Simulation summary

Cu2CdSiS4 (space group Pmn21); r²SCAN+D3; formation energy from the elements: -0.64 eV/atom